When Bi1 Ru1 Te1 (space group P2_1/c) is calculated with DFT-r2SCAN, the magnetic moment is 0.00 μB per atom. When N2 Nb1 Ti1 (space group P4/nmm) is calculated with PET-MAD-S 1.6 (machine-learned potential), the lowest zone-center optical phonon frequency (negative if imaginary) is 104.2 1/cm.